Computed values

Within r²SCAN, CaPtN (space group P4<sub>2</sub>/mmc) is found to have a density of states at the Fermi level of 0.29 per eV per atom. SrVNO<sub>2</sub> (space group Ima2) (at the lattice parameters of SrNbNO<sub>2</sub>) was studied in PBEsol, where its lowest zone-center optical phonon frequency (negative if imaginary) equals -267.9 1/cm.